Calculated properties

Cd2AlSbSe2 in P3m1 by r2SCAN+rVV10 -> magnetic moment 0.0 Bohr magnetons per atom